Na$_3$Sc$_2$Se$_6$Tm in C2/m / r²SCAN shifted to the HSE06 gap / refractive index at 589 nm (perpendicular to the ab plane) 2.45 / refractive index at 589 nm (along b) 2.71 / refractive index at 589 nm (along a) 2.71
ordered Hf$_{0.5}$Ti$_{1.5}$C in Pm / r²SCAN+SOC / energy of formation -0.76 eV per atom
Cr$_4$Fe$_5$ in I4/mmm / r2SCAN / energy of formation 0.21 eV per atom
Sr$_2$YZn$_6$ in P6/mmm / r2SCAN / states at the Fermi level 0.75 per eV per atom
MgNi11 in C2/m / r2SCAN / energy of formation 0.00 eV per atom
chalcopyrite MgP$_2$Sn, substitutional aluminum impurity at the magnesium site ($\mathrm{Al_{Mg}}$), in the growth that favours it most / r²SCAN with HSE06 band edges / formation energy with Fermi level at valence band top (charge +1) -0.79 eV / formation energy with Fermi level at valence band top (charge 0) 1.27 eV
B$_4$CeRe in Pbam / r2SCAN / interband ε2 (0.5 eV) 41 / interband ε2 (0.75 eV) 37 / interband ε2 (1 eV) 30 / interband ε2 (1.25 eV) 20 / interband ε2 (1.5 eV) 22 / interband ε2 (2 eV) 16
As$_4$HfO$_{20}$Sc$_4$Si in I4$_1$/a, neutral vacancy on the oxygen sublattice ($\mathrm{V_{O}}$), O-rich / r2SCAN / defect formation energy 2.52 eV
Au$_2$Mg$_3$PdY$_3$ in P-62m / r2SCAN / width of hyperbolic range 0.00 eV / mean interband ε2 from 800 to 2500 nm 38
ordered LaTa$_{1.5}$Nb$_{0.5}$Ir$_2$ in C222 / r2SCAN / density of states within about 0.4 eV of the Fermi level 0.586 states/eV per atom / highest zone-centre vibration of the computed cell 243.6 cm⁻¹ / energy of mixing from LaTa2Ir2 and LaNb2Ir2 in the I4/mmm structure 0.611 meV/atom
AgO$_4$PZn in P2$_1$/c / r2SCAN / vibrational free energy (50 K) 77 meV/atom / vibrational free energy (100 K) 74 meV/atom / vibrational free energy (200 K) 60 meV/atom / vibrational free energy (298 K) 40 meV/atom / vibrational free energy (600 K) -56 meV/atom / vibrational free energy (1000 K) -236 meV/atom
Na6UO6 in R-3 / r2SCAN / field gradient Vzz (O) -1.21 ×10²¹ V/m² / field gradient's asymmetry (O) 0.95 / quadrupole coupling size (O) 0.752 MHz / highest NQR line (O) 0.201 MHz
C$_4$Nb$_5$ in I4/m / r2SCAN / density 7.66 g/cm³ / cohesive energy 7.62 eV/atom / states at Fermi level 0.365 per eV per atom
BiFr$_3$Pt$_2$RbSb$_3$ in Pm, (101) facet / r²SCAN+rVV10 (remark: may be polar) / surface energy 0.35 J/m²
Ca3Zn2Ge3 in Cmcm / r2SCAN / energy of formation -0.61 eV per atom
MgSbZr in P4/nmm / r2SCAN / shear modulus 43.2 GPa / Young's modulus 109 GPa / Poisson ratio 0.26 / density 5.64 g/cm³ / hydrostatic bulk modulus 74.1 GPa / universal anisotropy index 0.29
CaLaCo2H6 in Fm-3m / r2SCAN / largest atomic moment 1.19 μB / magnetisation 0.00 T / size of the spin polarisation at Fermi level 0.00 % / lead of parallel spins over the best other order -239 meV per magnetic atom
In$_8$Pb$_7$Sr$_{21}$ in Fm-3m / r2SCAN / elastic constant (C11) 48.0 GPa / elastic constant (C12) 20.2 GPa / elastic constant (C44) 19.8 GPa
Cl$_3$Si in R-3, -2.4% biaxial strain in the (0001) plane / HSE12 / theoretical smallest direct gap 6.957 eV
La$_2$SSb in R-3m / r²SCAN+rVV10 / width of hyperbolic range 0.00 eV / mean interband ε2 from 800 to 2500 nm 7.0
Mg$_2$Pt in I4/mcm / r2SCAN / bulk modulus 76 GPa
Ca5MgCu2 in Immm / r2SCAN / mean Bader basin volume (Ca) 19.6 Å³ / mean Bader basin volume (Mg) 58.4 Å³ / mean Bader basin volume (Cu) 45.9 Å³
O$_{16}$PtZn$_{15}$ in Cm / r²SCANh / largest atomic moment 0.85 μB / magnetisation 0.00 T
HfO$_8$SiTi$_2$ in Cmm2, at 3 GPa / HSE06 / theoretical band gap 3.42 eV